compound; space group; method; result
α-MnS; Fm-3m; r2SCAN meta-GGA; "unit cell volume (8 atoms) 138.1 Å³; volume per atom 17.26 Å³"
C14 ScMn2; P63/mmc; r2SCANh; "unit cell volume 221.5 Å³; number of formula units Z 4"
cubic AgMg3S4; Pm-3m; r2SCAN meta-GGA; "conventional cell volume 142.2 Å³; number of formula units Z 1; volume per atom 17.77 Å³"
trigonal CrTe2; P-3m1; r2SCAN+rVV10; unit cell volume (36 atoms) 933.1 Å³
Be2CuAlTe4; I-42m; SevenNet-l3i5 (machine-learned potential); "cell volume V (16 atoms) 410.8 Å³; volume per atom 25.67 Å³"
fluorite-type CoSi2; Fm-3m; vdW-DF; "volume of the conventional unit cell 161.5 Å³; number of formula units Z 4"
tetragonal WVPd4; P4/mmm; r2SCAN meta-GGA; "unit cell volume 87.80 Å³; number of formula units Z 1; volume per atom 14.63 Å³"
tetragonal Au2ZnSiTe4; I-4; MS0; "conventional cell volume 454.4 Å³; number of atoms in the cell 16"
orthorhombic SrLa2O4; Cmcm; BLYP; "unit-cell volume 515.9 Å³; number of atoms in the cell 28"
tetragonal Cs2AuSbCl6; P4/mmm; GGA-PBEsol; "conventional cell volume 302.3 Å³; number of atoms in the cell 10"
tetragonal NaSrPd4Si4; P4/mmm; r2SCAN meta-GGA; "unit cell volume (10 atoms) 177.5 Å³; volume per atom 17.75 Å³"
cubic CaMgSn; F-43m; r2SCANh; unit cell volume (12 atoms) 363.0 Å³
Cu2SnBr6; R-3; vdW-DF2; "unit cell volume (hexagonal axes) 840.1 Å³; number of atoms in the cell 27"
monoclinic ordered YHf0.5Ti0.5NO2; C2; mBEEF; unit-cell volume (20 atoms) 244.8 Å³
orthorhombic ScB4N5; Imm2; PET-MAD-S 1.6 (machine-learned potential); "unit cell volume 143.1 Å³; number of atoms in the cell 20; volume per atom 7.154 Å³"
cubic CeCu6O8I; Fm-3m; r2SCAN meta-GGA; "volume of the conventional unit cell 810.2 Å³; number of formula units Z 4"
tetragonal Ti4FeZn; P4/mmm; r2SCAN meta-GGA; "volume of the unit cell 90.36 Å³; number of formula units Z 1"
Ni; Im-3m; EAM (force field); "unit-cell volume 21.93 Å³; number of atoms in the cell 2"
tetragonal ScW2Si2; P4/mbm; HSE06 hybrid DFT; volume of the conventional unit cell (10 atoms) 151.8 Å³
cubic Cu2O; Fd-3m; HSE06 hybrid DFT; "cell volume 602.9 Å³; number of atoms in the cell 24; volume per atom 25.12 Å³"
monoclinic In5BiSe; C2/m; r2SCAN+rVV10; "unit-cell volume 4039 Å³; number of atoms in the cell 140"
triclinic Cd2MgZn3S6; P1; r2SCAN meta-GGA; "volume of the conventional unit cell 262.4 Å³; number of formula units Z 1"
hexagonal Zr4C2SbS; P-6m2; HISS; cell volume (8 atoms) 131.4 Å³
monoclinic YCF7; P21; r2SCAN+rVV10; "cell volume V 903.6 Å³; number of atoms in the cell 72"